When Rh₄NiPtAl₆ (C2/m) is calculated with HSE06, the cell volume V is 315.8 Å³, the number of atoms in the cell is 24 and the volume per atom is 13.16 Å³.
We ran r2SCAN on AgTaWO₆ (P-31c) and found that its cell volume is 238.3 Å³ and its number of atoms in the cell is 18.
When monoclinic Li₂ZrO₃ is calculated with revPBE, the cell volume V is 256.3 Å³, the number of formula units Z is 4 and the volume per atom is 10.68 Å³.
When BaAl2SiTe6 (P1) is calculated with r2SCAN, the unit cell volume (Z = 1) is 346.6 Å³.
When NbAlF₅ (Immm) is calculated with MACE-MPA-0 (machine-learned potential), the unit-cell volume (14 atoms) is 190.2 Å³.
When W₂S₅ (R3m) is calculated with r²SCAN+rVV10, the unit-cell volume (hexagonal axes) is 852.2 Å³ and the number of atoms in the cell is 42.
When Li₄Te₃S (P1) is calculated with r2SCAN, the unit-cell volume is 202.0 Å³, the number of formula units Z is 1 and the volume per atom is 25.25 Å³.
When BaAgPuS3 (Cmcm) is calculated with r²SCAN+rVV10, the unit-cell volume (24 atoms) is 592.6 Å³.
We ran r2SCAN on CaInAlP₂ (P6₃mc) and found that its unit cell volume (10 atoms) is 229.8 Å³.
We ran HSEsol on Sc2SbSe (Pmmn) and found that its unit cell volume is 180.2 Å³, its number of formula units Z is 2 and its volume per atom is 22.53 Å³.
When ordered Mg₀.₅Cd₀.₅Te (P-4m2) is calculated with r2SCAN, the unit cell volume is 137.9 Å³ and the number of atoms in the cell is 4.
When Mn₃RhH (P6₃/mmc) is calculated with r2SCAN, the unit-cell volume is 116.3 Å³ and the number of formula units Z is 2.
We ran HSE06+D3 on ZrTeS₄ (C2/m) and found that its unit cell volume (Z = 2) is 289.7 Å³ and its volume per atom is 24.14 Å³.
When Mg₃ZnO₄ (R-3m) is calculated with LDA, the unit-cell volume (hexagonal axes) is 218.4 Å³, the number of formula units Z is 3 and the volume per atom is 9.099 Å³.
We ran r2SCAN on RbNaSiO3 (C2/m) and found that its volume of the unit cell is 401.3 Å³ and its number of atoms in the cell is 24.
We ran r2SCAN on Nb₂Ni₃P₄ (Pnma) and found that its cell volume V is 483.5 Å³ and its number of formula units Z is 4.
When SnGeSi2O8 (C2) is calculated with PW91, the unit-cell volume (24 atoms) is 360.0 Å³.
We ran r²SCAN+rVV10 on BaSrPdAl (R3m) and found that its volume of the conventional unit cell (hexagonal axes) is 431.6 Å³ and its number of formula units Z is 3.
When LiAsSe₂ (R-3m) is calculated with PET-OMat-S (machine-learned potential), the unit cell volume (hexagonal axes, 12 atoms) is 250.1 Å³ and the volume per atom is 20.84 Å³.
We ran WC on Cu2GaAlSe4 (I-4) and found that its conventional cell volume is 351.8 Å³ and its number of formula units Z is 2.
We ran PBEsol on Au₂AgSn (P-6m2) and found that its cell volume V is 84.53 Å³ and its number of atoms in the cell is 4.
We ran LDA on c-HfO₂ and found that its volume of the conventional unit cell (Z = 4) is 124.7 Å³ and its volume per atom is 10.39 Å³.
When In₂AlGaPAs₃ (Cm) is calculated with PBEsol, the volume of the unit cell is 394.0 Å³ and the number of formula units Z is 2.
When Na₂MgSnSe₄ (I-4) is calculated with LDA (remark: doubtful: it relaxed to a cell whose proportions differ from the given one's by over 8%), the volume of the conventional unit cell (16 atoms) is 436.1 Å³.